Task: estimate the hybrid DFT (HSE06) result for Ba1 Mg2 O5 Sr2 (C2/m).
Answer: softest optical mode frequency at q = 0 (negative if unstable) -156.4 cm⁻¹

Q: What does DFT (PBEsol) give for Ge1 Ti1 (P2_13)?
A: The softest optical mode frequency at q = 0 (negative if unstable) is 62.45 cm⁻¹.

Q: What does DFT (r2SCAN) give for Mg2Y6Ga3Si (I4mm)?
A: The softest optical mode frequency at q = 0 (negative if unstable) is 74.08 cm⁻¹.

Task: estimate the MACE-MPA-0 (machine-learned potential) result for Ti2 W3 (R-3m) ((0001) biaxial strain, ε = +2%).
Answer: softest optical mode frequency at q = 0 (negative if unstable) 134.2 cm⁻¹